Calculated properties

According to DFT-r2SCAN, the (100) surface plane of tetragonal RbK2H2F (I4/mmm, no. 139) (7.9 Å thick film) has a calculated minimum direct energy gap of 3.147 eV.
According to HSEsol, trigonal rubidium hexafluorozirconate (P-3m1, no. 164) (remark: without LO-TO splitting) has a maximum zone-center phonon frequency (no LO-TO splitting) of 592 cm⁻¹.
At the DFT-r2SCAN level, CdSiN2 (Pna21) (at 600 K) shows an a-axis lattice thermal conductivity of 10 W/(m K), a lattice contribution to the b-axis thermal conductivity of 11 W/(m K) and a κ_lat (c axis) of 12 W/(m K).
At the r²SCAN+U level, NiTi2O5 (Cmcm) (at 300 K) shows an a-axis lattice thermal conductivity of 9.4 W/(m K), a lattice contribution to the b-axis thermal conductivity of 8.7 W/(m K) and a κ_lat (c axis) of 8.7 W/(m K).
According to DFT-r2SCAN, tetragonal V2RhIr9 (P4/mmm, no. 123) has a V 3d orbital occupancy per atom of 3.8, an EF-referenced center of mass of the occupied V 3d partial DOS of -2.62 eV, a Rh 4d orbital occupancy per atom of 8.2, an EF-referenced center of mass of the occupied Rh 4d partial DOS of -3.24 eV, an Ir 5d orbital occupancy per atom of 7.8 and an EF-referenced center of mass of the occupied Ir 5d partial DOS of -3.77 eV.
At the r²SCAN+rVV10 level, monoclinic Ca3Th2PuP6 (C2/m, no. 12) shows a formation enthalpy of -1.5 eV per atom.
According to HSE06+D3, tetragonal carbon ditelluride (P4_2/mnm, no. 136) (remark: doubtful: two programs disagree under rVV10) has a calculated energy gap of 1.7 eV.
According to DFT-r2SCAN, monoclinic MoFeNi (C2/m, no. 12) has a main component Vzz of the EFG tensor at Fe of -2.87 ×10²¹ V/m², a quadrupole asymmetry parameter for iron of 0.43, a main component Vzz of the EFG tensor at Ni of 2.79 ×10²¹ V/m², a quadrupole asymmetry parameter for nickel of 0.64, an abs(CQ) for Ni of 10.9 MHz and a highest pure quadrupole resonance frequency of nickel of 5.83 MHz.